| Formula | Symmetry | Functional | n-type pinning energy below the CBM [eV] | p-type doping limit above the VBM [eV] |
|---|---|---|---|---|
| X2-Sc2SiO5 | C2/c, No. 15 | the study of doping limits (r2SCAN, against HSE06's band edges) | 0.71 | 1.40 |